Simulation summary

bcc Nb(110)/tetragonal TlSe(110) stack; r²SCAN+rVV10 with HSE06 band edges (remark: this method failed a lab check: a barrier's change between two metals on one substrate); electron barrier 0.0347 eV; hole barrier 0.488 eV
Sb contact to InP(110); r²SCAN with HSE06 band edges (remark: this method failed a lab check: a barrier's change between two contacts on one III–V crystal; this method failed a lab check: a barrier's change between two nitrides or other such compounds on Si or Ge); electron barrier 0.379 eV; hole barrier 0.957 eV
monolayer SnS on ZrC(100); r²SCAN+rVV10 with HSE06 band edges (remark: the sheet didn't stay whole; this method failed a lab check: a barrier's change between two contacts, against spectra); electron barrier 1.215 eV; hole barrier 0.923 eV
Fm-3m NdSb(100) on Pa-3 MgTe2(100); r²SCAN+rVV10 with HSE06 band edges (remark: this method failed a lab check: a barrier's change between two metals on one substrate; 4f levels left out); electron barrier 0.511 eV; hole barrier 1.23 eV
Pmmn Ag3Sn(100) on 4H SiC(10-10); r²SCAN+rVV10 with HSE06 band edges (remark: this method failed a lab check: a barrier's change between two metals on one substrate); electron barrier 1.94 eV; hole barrier 1.20 eV
Fm-3m ZrB12(111) on P-3c1 Mg4Ta2O9(0001); r²SCAN+rVV10 with HSE06 band edges (remark: this method failed a lab check: a barrier's change between two metals on one substrate); electron barrier 2.37 eV; hole barrier 3.52 eV
Rh(111)/zircon-type ZrSiO₄(100); r²SCAN+rVV10 with HSE06 band edges; electron barrier 2.72 eV
Ge with an amorphous Al₀.₈Y₀.₂O₁.₅ overlayer; r²SCAN with hybrid band edges (remark: a learned potential made the glass; this method failed its lab check); electron barrier 3.203 eV; hole barrier 3.071 eV
hexagonal Ti(0001)/hexagonal Sc₂O₂S(0001) stack; r²SCAN+rVV10 with HSE06 band edges (remark: this method failed a lab check: a barrier's change between two metals on one substrate); electron barrier 0.418 eV; hole barrier 2.83 eV
Cr(110) on Hf-ended SrHfO3(101) (orthorhombic perovskite structure); r²SCAN+rVV10 with HSE06 band edges; electron barrier 2.25 eV
TiSi on Si(001), with segregated Hf; r²SCAN with HSE06 band edges (remark: this method failed its lab check); electron barrier 0.47 eV; hole barrier 0.65 eV
orthorhombic FeAl₆(001)/orthorhombic InGaN₂(010) [wurtzite (10-10)] stack; r²SCAN+rVV10 with HSE06 band edges (remark: this method failed a lab check: a barrier's change between two metals on one substrate); electron barrier 0.15 eV; hole barrier 1.45 eV
fcc Pt(111)/hexagonal CdSe(112̄0) stack, fit 4; r²SCAN+rVV10 with HSE06 band edges (remark: this method failed a lab check: a barrier's change between two metals on one substrate); electron barrier -0.198 eV; hole barrier 1.66 eV [experimental value: Pt on CdSe: Schottky barrier for electrons 0.37 eV (300 K, n-type)]
ZrRh₃ contact to GaN(0001); r²SCAN with HSE06 band edges (remark: this method failed its lab check); electron barrier 1.41 eV; hole barrier 1.74 eV
fcc Pd(100)/C-type Lu₂O₃(100) stack; r²SCAN+rVV10 with HSE06 band edges (remark: this method failed a lab check: a barrier's change between two metals on one substrate); electron barrier 3.28 eV; hole barrier 2.43 eV
CoSi₂ contact to CdTe(110); r²SCAN with HSE06 band edges (remark: this method failed a lab check: a barrier's change between two contacts on one III–V crystal; this method failed a lab check: a barrier's change between two nitrides or other such compounds on Si or Ge); electron barrier 0.22 eV; hole barrier 1.02 eV
hexagonal Ti(0001)/orthorhombic SiS₂(100) stack, fit 3; r²SCAN+rVV10 with HSE06 band edges (remark: this method failed a lab check: a barrier's change between two metals on one substrate); electron barrier 1.90 eV; hole barrier 1.98 eV
Pd(001)/K2NiF4-type Sr₂TiO₄(001); r²SCAN+rVV10 with HSE06 band edges; electron barrier 1.29 eV
tetragonal FeNi(001)/tetragonal BaTiO₃(100) stack; r²SCAN+rVV10 with HSE06 band edges (remark: this method failed a lab check: a barrier's change between two metals on one substrate); electron barrier 0.30 eV; hole barrier 2.98 eV
ScAl₃ contact to ZnS(110); r²SCAN with HSE06 band edges (remark: this method failed its lab check); electron barrier 1.08 eV; hole barrier 2.28 eV
orthorhombic Cu₂SnTe₃(101)/trigonal Ho₂O₂Se(0001) stack; r²SCAN+rVV10 with HSE06 band edges (remark: this method failed a lab check: a barrier's change between two metals on one substrate; 4f levels left out); electron barrier 2.12 eV; hole barrier 0.84 eV
Cmcm CaTi2O4(010) on P63/mmc K3Sb(0001); r²SCAN+rVV10 with HSE06 band edges (remark: this method failed a lab check: a barrier's change between two metals on one substrate); electron barrier -0.403 eV; hole barrier 1.27 eV
cubic TiRu(111)/hexagonal CdS(0001)B stack, fit 4; r²SCAN+rVV10 with HSE06 band edges (remark: this method failed a lab check: a barrier's change between two metals on one substrate); electron barrier 0.509 eV; hole barrier 1.68 eV
Zr₂Cu contact to ZnO(0001); r²SCAN with HSE06 band edges (remark: this method failed its lab check); electron barrier -0.82 eV; hole barrier 3.32 eV